Simulation summary

With HSE06 hybrid DFT, we obtain for Ag3Cl3F (Cmcm) a computed electronic band gap of 0.00 eV.
Calculations on InCa2PN4 (Pmn2_1) with TASK yield a computed electronic band gap of 2.12 eV.
Calculations on ZnCd4S4Se (R3m) (+2.4% (0001) biaxial strain) with HISS+SOC yield a computed electronic band gap of 2.36 eV.
With evGW0@r²SCAN, we obtain for CaRbSbBr6 (P312) a computed electronic band gap of 5.20 eV.